PBEsol gives TbAu₂Si₂ in I4/mmm, No. 139 a unit cell volume of 181.0 Å³ and a number of formula units Z of 2.

r2SCAN+U predicts that TiWO₅ in C2, No. 5 has a unit cell volume of 313.3 Å³ and a number of atoms in the cell of 28.